First-principles data

According to PET-OMat-S (machine-learned potential), Ti6Nb3NiPd2 (No. 65) (applied [100]–[001] shear of +1.12%) has a minimum optical phonon frequency ω_min at the Γ point (imaginary modes negative) of 65.14 1/cm.
At the r2SCAN level, MgZrIrAl (No. 216) (remark: signs depend on the cell's orientation) shows a r41 of -0.34 pm/V.
At the r2SCAN level, Ag2Cr3NbS8 (No. 17) shows an electric field gradient Vzz at Ag of -4.25 ×10²¹ V/m², an asymmetry parameter of the electric field gradient at Ag of 0.78, an electric field gradient Vzz at Nb of -3.85 ×10²¹ V/m², an asymmetry parameter of the electric field gradient at Nb of 0.42, an abs(CQ) for Nb of 29.8 MHz and a max. NQR freq. (Nb) of 4.90 MHz.
According to r²SCAN+rVV10, AgAsS2 (P21/c) has an electron effective mass me* at 16° from c of 0.20 m₀, an effective electron mass in the b direction of 0.47 m₀ and an electron mass in a direction 16° away from the perpendicular to the b–c plane of 0.57 m₀.
At the r2SCAN level, Cr2NiRh9 (No. 123) shows a magnetization M of 0.14 Bohr magnetons per atom.
According to HSE06, La2MgNbO6 (No. 14) has a calculated direct band gap of 1.68 eV.
According to r²SCAN + SOC, p-type carriers in low-cristobalite aluminium phosphate has an absolute Seebeck coefficient S(T = 300 K) at doping level N = 1e+18 cm⁻³ of 639 μV/K, an absolute Seebeck coefficient S(T = 300 K) at doping level N = 1e+19 cm⁻³ of 442 μV/K, an absolute Seebeck coefficient S(T = 300 K) at doping level N = 1e+20 cm⁻³ of 255 μV/K and an absolute Seebeck coefficient S(T = 300 K) at doping level N = 1e+21 cm⁻³ of 136 μV/K.
According to r²SCAN+rVV10 with HSE06 band edges, hexagonal BN(0001) on top of GdAlO3(110) (remark: 4f levels left out) has a valence band offset of BN with respect to GdAlO3 of 0.00677 eV and a conduction band offset of BN with respect to GdAlO3 of -1.31 eV.
According to r2SCAN, a neutral Se monovacancy in NaSr5GeSe5 (No. 6) has a vacancy-induced Δμ_tot of 0.00 μ_B.
According to r2SCAN, NaAgF4(001) (No. 140) has a surface energy γ of 0.49 J m⁻².
At the r2SCAN level, Cu2Au(131) (No. 63) (remark: on (131), O next to Cu, H to Au and Cu) shows an energy barrier for dissociating gaseous H2O on the surface (r²SCAN) of 0.64 eV, a DFT-r2SCAN reaction barrier for H2O dissociation from the adsorbed molecular precursor of 1.01 eV, a r2SCAN saddle-point energy for H2O dissociation of 0.643 eV and a DFT-r2SCAN energy of side-by-side H2O dissociation products of 0.02 eV.
At the r²SCAN+U level, Ba2Mg2MnF10 (C2/m) shows a Mg–F nearest-neighbor distance of 1.92 Å, a Mn–F nearest-neighbor distance of 2.04 Å and a Ba–F nearest-neighbor distance of 2.60 Å.
At the HSE06 level, O-site H in corundum-type titanium sesquioxide (16.7% H-doped) shows an electronic density of states near the Fermi level (within about 0.4 eV) of 0.267 states/eV per atom.
At the r²SCAN-L level, V2SnSb (Pmmm) (1 + 1 superlattice) shows an electronic density of states near the Fermi level (within about 0.4 eV) of 0.719 states/eV per atom.
According to PBEsol, SrCaIr4Ge4 (Cmmm) has a volume of 18.1 Å³ per atom.
According to r²SCAN+rVV10, bromine (Br) (No. 63) (non-spin-polarized) has a calculated density of 4.28 g/cm3 and a cohesive energy of 1.49 eV/atom. As measured, Br (orthorhombic, Cmce) has a cohesive energy of 1.22 eV per atom. As measured, Br2 (orthorhombic, Cmce) has a density of 4.05 g/cm³ (123 K).
At the r2SCAN level, Mg2Co3CrS8 (R-3m) (remark: without LO-TO splitting) shows a top zone-centre optical mode of 411 1/cm.
According to rVV10, C6H8FNS2 (No. 76) has an effective mass of electrons of 4.65 m₀.
At the r²SCAN+rVV10 with HSE06 band edges level, Br on S's site in GeAsS (Pnna) (remark: further charges may be stable) shows a FWHM at 300 K of the luminescence from hole capture by a centre of charge -1 of 0.33 eV.
According to r2SCAN, DyPtSn (No. 189) has an elastic shear modulus of 60 GPa and a modulus of elasticity in tension of 155 GPa.
At the HSE06 level, Al4PAsSb2 (No. 8) shows a calculated VBM–CBM gap of 1.14 eV.
According to r2SCAN, Ta5CrFe4 (No. 123) has an average Bader volume per Ta atom of 14.9 Å^3, an average Bader volume per Cr atom of 12.9 Å^3 and an average Bader volume per Fe atom of 14.1 Å^3.
According to r²SCAN+U, Tl2SrMnF6 (No. 59) has a mean net atomic charge of Tl from Bader analysis of 0.85 e, a mean net atomic charge of Sr from Bader analysis of 1.70 e, a mean net atomic charge of Mn from Bader analysis of 1.65 e and a mean net atomic charge of F from Bader analysis of -0.84 e.
At the r2SCAN level, Hf3Ga2Sb (No. 57) shows a Hf 5d PDOS per atom integrated over occupied states of 3.2, an EF-referenced center of mass of the occupied Hf 5d partial DOS of -2.51 eV, a Ga 4s PDOS per atom integrated over occupied states of 1.0, an EF-referenced center of mass of the occupied Ga 4s partial DOS of -7.14 eV, a Ga 4p PDOS per atom integrated over occupied states of 2.3 and an EF-referenced center of mass of the occupied Ga 4p partial DOS of -3.45 eV.
At the r²SCAN + SOC level, TeSe2 (No. 166) (remark: The undoped crystal's own electrons and holes change the coefficient by 10 μV/K or more up to 10¹⁹ per cm³ at 300 K, up to 10²⁰ at 600 K and up to 10²⁰ at 900 K, and the second set's often at heavier doping and lower temperature too. Those values, of which some even have their sign reversed, hang on the gap, and on giving electrons and holes the same relaxation time. r2SCAN usually makes a gap too narrow. HSE06 gives these bands a gap of 0.32 eV) shows a Seebeck tensor component Saa at 300 K without doping of -147 μV/K, a Seebeck tensor component Saa at 600 K without doping of -82 μV/K, a Seebeck tensor component Saa at 900 K without doping of -59 μV/K, a thermoelectric power of the undoped crystal parallel to the c axis at 300 K of 66 μV/K, a thermoelectric power of the undoped crystal parallel to the c axis at 600 K of 123 μV/K and a thermoelectric power of the undoped crystal parallel to the c axis at 900 K of 155 μV/K.
According to r2SCAN, Y2RuPt3Al4 (No. 115) has an yttrium 4d density of states at the Fermi energy per eV per yttrium atom of 0.78, a ruthenium 4d density of states at the Fermi energy per eV per ruthenium atom of 0.43, a platinum 5d density of states at the Fermi energy per eV per platinum atom of 0.19 and an aluminum 3p density of states at the Fermi energy per eV per aluminum atom of 0.43.
According to PBEsol, ZrNiCdAl (No. 187) has an electronic density of states near the Fermi level (within about 0.2 eV) of 0.430 states/eV per atom, a Hill shear modulus of 58.22 GPa, a polycrystalline Young's modulus (Hill) of 151.1 GPa, a second-order elastic constant C11 of 197.8 GPa, a second-order elastic constant C12 of 97.98 GPa and a second-order elastic constant C13 of 77.53 GPa.
At the r2SCAN level, BaAg2O4 (No. 88) shows an electric field gradient Vzz at O of -13.6 ×10²¹ V/m², an asymmetry parameter of the electric field gradient at O of 0.78, an abs(CQ) for O of 8.44 MHz and a max. NQR freq. (O) of 2.31 MHz.
At the r²SCAN + SOC level, p-type carriers in In7RhGeO8 (No. 216) (remark: The undoped crystal's own electrons and holes change the coefficient by 10 μV/K or more up to 10¹⁹ per cm³ at 900 K, and the second set's often at heavier doping and lower temperature too. Those values hang on the gap, and on giving electrons and holes the same relaxation time. r2SCAN usually makes a gap too narrow. HSE06 gives these bands a gap of 1.66 eV; The holes are so heavy that they may hop rather than move in bands, which the calculation assumes) shows an absolute Seebeck coefficient S(T = 900 K) at doping level N = 1e+18 cm⁻³ of 4 μV/K, an absolute Seebeck coefficient S(T = 900 K) at doping level N = 1e+19 cm⁻³ of 662 μV/K, an absolute Seebeck coefficient S(T = 900 K) at doping level N = 1e+20 cm⁻³ of 485 μV/K and an absolute Seebeck coefficient S(T = 900 K) at doping level N = 1e+21 cm⁻³ of 284 μV/K.
According to r2SCAN, Pd3PtAu2 (No. 123) has an ε2 at 3 eV excluding the intraband (Drude) term of 11 and an ε2 at 5 eV excluding the intraband (Drude) term of 4.7.
According to r2SCAN, antiferroelectric potassium cyanide has an ε(0) of 4.4. Experiment gives KCN (Fm-3m) a static permittivity of 6.15 (298 K, at 2 MHz).
According to r2SCAN, ScRh5 (No. 65) has an elastic modulus c44 of 141 GPa, an elastic modulus c55 of 145 GPa and an elastic modulus c66 of 134 GPa.